Calculated properties

HgCd₂S₂Se (R3m, No. 160) was studied in EV93, where its me* equals 0.10 mₑ. Within r2SCAN+rVV10, C8H8N2O2 (P-1) is found to have a me* of 2.10 mₑ. Within r2SCAN+D3(BJ)-ATM+SOC, Ba₂ZnNAs (P2₁/m, No. 11) is found to have a me* of 0.73 mₑ. Within PBEsol, the lithium barium strontium phosphide Li₃Ba₂SrP₃ (R32, No. 155) is found to have a me* of 0.17 mₑ. the indium zirconium iodide In₂ZrI₆ (R3̄, No. 148) was studied in LAK, where its me* equals 1.49 mₑ. Sr2SnS5 (P21212) was studied in r2SCAN, where its me* equals 0.46 mₑ. C₁₄H₁₄Br₂N₄Pb (P2/c, No. 13) was studied in r2SCAN+rVV10, where its me* equals 21.00 mₑ. the potassium iron sulfide KFe₂S₂ (I4/mmm, No. 139) was studied in r2SCAN, where its me* equals 4.20 mₑ.